C$_3$H$_5$LiO$_2$ (P2$_1$/c, monoclinic) by r2SCAN+rVV10 → in-plane electron mass 2.8 m0, density-of-states mass of conduction electrons 4.7 m0, effective conduction band density of states (300 K) 2.6e+20 per cm³, energy separation to the next conduction band 0.07 eV, m$_h$* 31 m0, in-plane hole effective mass m*$_h$,∥ 24 m0
AsTe (C2) by r2SCAN+rVV10 → in-plane electron mass 0.41 m0, density-of-states mass of conduction electrons 0.84 m0, effective conduction band density of states (300 K) 1.9e+19 per cm³, energy separation to the next conduction band 0.61 eV, m$_h$* 0.59 m0, in-plane hole effective mass m*$_h$,∥ 1.3 m0